Calculated properties

trigonal In4Al2PBi5 (space group P3m1), same cell size and shape as In4Al2PSb5; r²SCAN (remark: without LO-TO splitting); top zone-centre optical mode 326 cm^-1
CuHg2AlSe4 (space group I-4), neutral Hg vacancy; r2SCAN+rVV10; vacancy-induced change in total magnetic moment 0.00 μB
olivine InLiGeO4, electrons in the conduction band; r2SCAN+SOC; S at carrier concentration 1e+18 cm⁻³ and T = 900 K -500 μV/K; S at carrier concentration 1e+19 cm⁻³ and T = 900 K -304 μV/K; S at carrier concentration 1e+20 cm⁻³ and T = 900 K -130 μV/K
orthorhombic Ti2Y2O7 (space group Cmc2_1); r²SCAN; 44 component of the elastic stiffness tensor in Voigt notation 19.3 GPa; 55 component of the elastic stiffness tensor in Voigt notation 103 GPa; 66 component of the elastic stiffness tensor in Voigt notation 65.0 GPa
trigonal PtNbSSe3 (space group P3m1); PBEsol+DMFT; long-time d-shell moment in the paramagnet (maximum over sites) 0.249 μB; maximum short-time (τ = 0) d-shell moment 1.703 μB; quasiparticle mass enhancement factor m*/mb 1.170
Sc5GaN6 (space group C2/m), (010) surface, 9.4 Å film; GGA-PBEsol; surface ionisation energy 3.58 eV
Y2Pd3ZnGa4 (space group P-4m2); r²SCAN; mean atomic volume 18.3 Å³ per atom
orthorhombic Bi3Ca2 (space group Immm); r2SCAN+rVV10; N_3d(EF) of Ca in states/(eV·Ca atom) 0.25; N_6s(EF) of Bi in states/(eV·Bi atom) 0.030; N_6p(EF) of Bi in states/(eV·Bi atom) 0.58
hexagonal CuLa2Ge3 (space group P-6m2); r²SCAN; intraband plasma frequency 3.67 eV; root-mean-square Fermi velocity 5.68 ×10⁵ m/s; electrical resistivity times electron MFP 22.7 ×10⁻¹⁶ Ω m²; lowest Drude plasma frequency 1.34 eV; maximum plasma frequency 4.40 eV; ρλ along the most favorable axis 16.1 ×10⁻¹⁶ Ω m²
orthorhombic Ca2GeO4 (1 0 0) surface (space group Pnma), outermost layer Ca, subsurface 2 O, from the bulk band edges; r²SCAN; surface electron affinity 0.56 eV
La2SnO2S3 (space group Pnma), (001) surface, ending in half a plane of La4S6 over Sn; r²SCAN; surface energy 0.70 J m-2
monoclinic Zr2TiS5Se (space group Cm), (001) plane strained biaxially by -2.25%, remaining dimensions unchanged; r2SCAN+D3(BJ); ⟨dNN⟩ 2.490 Å; shortest center-to-vertex distance in the S coordination polyhedron 2.417 Å; longest S bond length in the first coordination shell 2.565 Å
triclinic Tl2SiS3 (space group P-1), P at the Si position, in the growth environment that most promotes this defect; r2SCAN+rVV10 with HSE06 band edges; formation energy (EF = Eg/2) 0.69 eV
Li4RhIrO6 (space group C2); HSE; computed smallest valence-to-conduction band separation at the same k-point 1.23 eV
monoclinic PbSi3Ge4 (space group Pm); GGA-PBEsol; frequency of the lowest Γ-point optical mode (negative values denote imaginary frequencies) 46.75 cm^-1
ScCo2Ni4 (space group I4/mmm); r²SCAN; volume magnetization μ0M 0.73 T; spin polarization of the density of states at the Fermi level -75 %
Sr2AgSn (space group P4/mmm); r²SCAN; Bader volume averaged over Sr sites 21.2 Å3; Bader volume averaged over Ag sites 37.1 Å3; Bader volume averaged over Sn sites 46.1 Å3
hexagonal NiCo5Rh4 (space group P-6m2); GGA-PBEsol; mean atomic volume 11.9 Å³ per atom
monoclinic ZnGaInO4 (space group P2/m), pair made of a F interstitial defect and Mg at the Zn position, ordered alloy phase; r²SCAN (remark: Mg_Zn–F_i can rearrange into a lower defect); ε(0/-1) − Ev 0.18 eV
monoclinic C6H4N2S4 (space group P2_1/c); r2SCAN+rVV10; electric field gradient (EFG) Vzz at nitrogen nuclei 7.19 ×10²¹ V/m²; asymmetry parameter η of the N EFG tensor 0.93; magnitude of the N quadrupole coupling constant 3.55 MHz; highest pure quadrupole resonance frequency of nitrogen 3.50 MHz
PbTiF5 (space group C2/c); r2SCAN+U; E_hull 9 meV atom⁻¹; D_calc 4.90 g/cm³; formation enthalpy with spin-orbit coupling -3.149 eV atom⁻¹
orthorhombic V2O5 (space group Fdd2); r²SCAN; band gap pressure coefficient -151 meV/GPa; computed dE_g/d ln V 1.00 eV; computed V(∂Eg^dir/∂V) 1.10 eV; B 6.7 GPa; vs lab value: V2O5 (Pmmn): bulk modulus 50 GPa
Pd4SnPb (space group Pmn21); PET-MAD-S 1.6 (machine-learned potential); E_f -0.40 eV atom⁻¹
monoclinic Cu2GeS3, H interstitial defect, in the growth environment that most promotes this defect; r2SCAN with HSE06 band edges; defect formation energy at the valence band maximum (q = +1) 1.04 eV; defect formation energy at the valence band maximum (q = 0) 2.14 eV; defect formation energy at the valence band maximum (q = -1) 2.61 eV
Fr2Ag2SeS (space group P21/m); r2SCAN+rVV10; E_f -0.73 eV atom⁻¹
hexagonal Ga2CuPtTi2 (space group P-6m2); r²SCAN; interband part of Im ε(ω) at a photon energy of 3 eV 12; interband part of Im ε(ω) at a photon energy of 5 eV 13
Na2AlSn(PO4)3 (space group Cc); PBE0; computed energy gap 6.58 eV
triclinic NaBaP3O9·3H2O (space group P-1); r²SCAN; E_f -2.00 eV atom⁻¹
ZB InAs; HSE; computed smallest valence-to-conduction band separation at the same k-point 0.43 eV; computed E_gap with SO coupling 0.30 eV; vs lab value: band gap 0.35 eV (298 K)
cubic TlHgRbTe (space group F-43m); r2SCAN shifted to the HSE06 gap+SOC; coefficient of direct absorption for 589 nm light 30 per μm; limiting efficiency of a 0.5-micrometre-thick solar cell based on the direct absorption spectrum 32.7 %
triclinic Ca4P6O19 (space group P-1), Dy at the Ca position, 2i, frac. coords. 0.1 0.65 0.33, growth conditions minimizing the defect's E_form; r2SCAN with HSE06 band edges; formation energy (EF = Eg/2) 0.59 eV
monoclinic MgSrB2O5 (space group P2_1/c), Sr vacancy defect; HSE; ε(0/-1) − Ev 1.11 eV; Ec − ε(0/-1) 5.51 eV; ε(-1/-2) − Ev 1.36 eV; Ec − ε(-1/-2) 5.26 eV